Calculated properties

At the r²SCAN level, HfNiRhSn (space group #216) shows an E_form of -0.6 eV/atom.